Calculated properties

TiPt4Al (Cmmm) was studied in DFT-PBEsol, where its cell volume V (12 atoms) equals 177.6 Å³ and its volume per atom equals 14.80 Å³.
Within DFT-r2SCAN, Zn11Sm3 (Immm, orthorhombic) is found to have a cell volume V (28 atoms) of 502.9 Å³ and a volume per atom of 17.96 Å³.
NbP2 (P6/mmm, hexagonal) was studied in DFT-r2SCAN, where its cell volume V equals 44.27 Å³, its number of formula units Z equals 1 and its volume per atom equals 14.76 Å³.
NbTe4 (P4/mcc, tetragonal) was studied in PET-OMAD-S (machine-learned potential), where its cell volume V equals 287.1 Å³ and its number of atoms in the cell equals 10.
Within MS2, B2 CuSc is found to have a cell volume V (2 atoms) of 33.76 Å³ and a volume per atom of 16.88 Å³.
NiPdAg3 (P2/m, monoclinic) was studied in DFT-PBEsol, where its cell volume V (Z = 2) equals 149.5 Å³ and its volume per atom equals 14.95 Å³.
Within r2SCAN+U, MoMnF5 (P1, triclinic) is found to have a cell volume V of 102.7 Å³ and a number of atoms in the cell of 7.
Within DFT-PBE, Ti2ZrN3 (P2/m, monoclinic) is found to have a cell volume V (Z = 2) of 127.0 Å³.
2H-SnS2 (P-3m1, trigonal) was studied in PET-OMat-S+D3(BJ) (machine-learned potential), where its cell volume V equals 67.82 Å³ and its number of atoms in the cell equals 3.
Within MACE-MPA-0 (machine-learned potential), tetragonal K2SnBr6 (P4/mnc) is found to have a cell volume V (18 atoms) of 653.6 Å³.
Within DFT-PBEsol, Ni3Co3GeSi5 (Pmm2, orthorhombic) is found to have a cell volume V (12 atoms) of 136.1 Å³.
Within PET-OMAD-S (machine-learned potential), Mo2Co (Fm-3m) is found to have a cell volume V of 183.2 Å³ and a number of atoms in the cell of 12.
GeZrO4 (P-4m2, tetragonal) was studied in DFT-PBE, where its cell volume V (Z = 1) equals 66.16 Å³.
Within PBE0-1/3+SOC, CaBa2Cl6 (P-62m, hexagonal) is found to have a cell volume V of 240.5 Å³ and a number of formula units Z of 1.
SnSi2O6 (C222, orthorhombic) was studied in DFT-PBEsol, where its cell volume V (Z = 2) equals 294.3 Å³ and its volume per atom equals 16.35 Å³.
Within DFT-r2SCAN, HfCs2F6 (Amm2, orthorhombic) is found to have a cell volume V of 346.3 Å³, a number of atoms in the cell of 18 and a volume per atom of 19.24 Å³.
Bi2Ag4Sr (R-3m, rhombohedral) was studied in SevenNet-l3i5 (machine-learned potential), where its cell volume V (hexagonal axes) equals 528.4 Å³ and its number of formula units Z equals 3.
Within MACE-MPA-0 (machine-learned potential), ZnTiZr4 (Cmmm, orthorhombic) is found to have a cell volume V (12 atoms) of 246.4 Å³.
Y4HfPd15 (P4/mmm) was studied in DFT-r2SCAN, where its cell volume V equals 337.4 Å³ and its number of formula units Z equals 1.
Within DFT-PBEsol, InReTi2Sc2 (P4/mmm, tetragonal) is found to have a cell volume V of 112.4 Å³ and a number of atoms in the cell of 6.
InAlPAs (Pmm2) was studied in DFT-r2SCAN, where its cell volume V equals 96.79 Å³, its number of formula units Z equals 1 and its volume per atom equals 24.20 Å³.
Within DFT (LDA), C3H7NO2 (P-1, triclinic) is found to have a cell volume V (26 atoms) of 208.7 Å³ and a volume per atom of 8.026 Å³.
Hg5Se4Te (R3m) was studied in Stillinger-Weber (force field), where its cell volume V (hexagonal axes) equals 875.7 Å³, its number of atoms in the cell equals 30 and its volume per atom equals 29.19 Å³.
B6N5P (Cm) was studied in GFN1-xTB (tight binding), where its cell volume V (24 atoms) equals 255.2 Å³ and its volume per atom equals 10.63 Å³.